Simulation summary

| Compound | Space group | System | Theory | Remark | Complex binding energy ((Ti<sub>Hf</sub>-V<sub>Hf</sub>) (q = -1) formed from Ti<sub>Hf</sub> (q = 0) + V<sub>Hf</sub> (q = -1), energy cost of separating the pair) [eV] |
|---|---|---|---|---|---|
| monoclinic HfO<sub>2</sub> | P2<sub>1</sub>/c | Ti-vacancy pair (Ti<sub>Hf</sub>–V<sub>Hf</sub>) | PBE0 | the host may rearrange around Ti_Hf–v_Hf(-1); Ti_Hf–v_Hf can rearrange into a lower defect; the host may rearrange around v_Hf(-1) | 0.49 |